Calculated properties

Compound	Space group	Functional	Result
zinc telluride (ZnTe)	No. 216	PET-MAD-S 1.6 (machine-learned potential)	cell volume V (8 atoms) 228.2 Å³
Y2GaP	No. 12	r2SCAN	conventional cell volume (8 atoms) 195.0 Å³